Calculated properties

hybrid DFT (HSE06) predicts that monoclinic ordered Cd₀.₄Zn₀.₆In₀.₂Ga₀.₈AsS (No. 6) has a HSE06 hole complexity factor of 3.4, a mh* in the lightest direction (HSE06) of 0.11 m0, a minimum vertical separation between the two highest valence bands near the VBM (HSE06) of 0.28 eV, an assured hole complexity factor calculated with the HSE06 hybrid functional of 3.4 and an assured m*_DOS,h (HSE06) of 0.60 m0.